{"formula": "Ca2Y2CP2", "sg": "P-6m2, hexagonal", "xc": "PET-MAD-S 1.6 (machine-learned potential)", "cell volume (Z = 1) [Å³]": 173.0}
{"formula": "MgHg2ZnTe4", "sg": "Pmm2", "xc": "r2SCAN+rVV10+SOC", "cell volume (8 atoms) [Å³]": 259.7}
{"formula": "Co2SSe", "sg": "P-6m2", "xc": "MACE-MPA-0 (machine-learned potential)", "cell volume [Å³]": 55.05, "number of formula units Z": 1}
{"formula": "Ti5O8", "sg": "P1, triclinic", "xc": "r2SCAN", "cell volume (39 atoms) [Å³]": 408.3, "volume per atom [Å³]": 10.47}
{"formula": "cubic titanium(IV) sulfide", "xc": "LDA", "cell volume (Z = 16) [Å³]": 857.7}
{"formula": "In2Ga2AlP5", "sg": "I-4m2", "xc": "PET-OMAD-S (machine-learned potential)", "cell volume (20 atoms) [Å³]": 443.7, "volume per atom [Å³]": 22.18}
{"formula": "LiAuH2", "sg": "R-3m, rhombohedral", "xc": "PBEsol", "cell volume (hexagonal axes, Z = 3) [Å³]": 120.9, "volume per atom [Å³]": 10.07}
{"formula": "Ca2PdC6", "sg": "P-3m1, trigonal", "xc": "r2SCAN", "cell volume [Å³]": 125.5, "number of formula units Z": 1}
{"formula": "BaAg6Bi2", "sg": "P4/mmm", "xc": "r2SCAN+rVV10", "cell volume (Z = 1) [Å³]": 216.1}
{"formula": "PdPt2Sb2", "sg": "R-3m", "xc": "PET-OMat-S (machine-learned potential)", "cell volume (hexagonal axes, 15 atoms) [Å³]": 306.4, "volume per atom [Å³]": 20.43}
{"formula": "AsSbSeTe2", "sg": "Imm2, orthorhombic", "xc": "rev-vdW-DF2", "cell volume (Z = 4) [Å³]": 571.9, "volume per atom [Å³]": 28.60}
{"formula": "Hg3SSeTe", "sg": "P3m1, trigonal", "xc": "MACE-MPA-0 (machine-learned potential)", "cell volume (Z = 1) [Å³]": 190.8}
{"formula": "Ag2Al", "sg": "Immm", "xc": "PBEsol", "cell volume (Z = 2) [Å³]": 96.04}
{"formula": "SrMg2Li6", "sg": "Immm, orthorhombic", "xc": "MACE-MPA-0 (machine-learned potential)", "cell volume [Å³]": 460.0, "number of atoms in the cell": 18, "volume per atom [Å³]": 25.56}
{"formula": "SnGe3Te4", "sg": "R3m", "xc": "r2SCAN+rVV10", "cell volume (hexagonal axes) [Å³]": 691.4, "number of formula units Z": 3}
{"formula": "ordered Ta1.5Nb0.5O3", "sg": "P-1, triclinic", "xc": "PBEsol", "cell volume (20 atoms) [Å³]": 269.4}